Simulation summary

At the r2SCAN+D3(BJ) level, trigonal CdZnS<sub>2</sub> in #156 (biaxially strained by +2% in the (0001) plane, cell otherwise fixed) shows a theoretical E<sub>g</sub> (direct) of 1.815 eV.